Calculated properties

* C$_{20}$H$_{22}$Cl$_2$CuN$_2$O$_2$ (space group P$\bar{1}$): r2SCAN+rVV10 cell volume V 453.7 Å³, number of formula units Z 1
* wurtzite AlN: r2SCAN+D3(BJ) cell volume V 41.22 Å³, number of atoms in the cell 4, volume per atom 10.30 Å³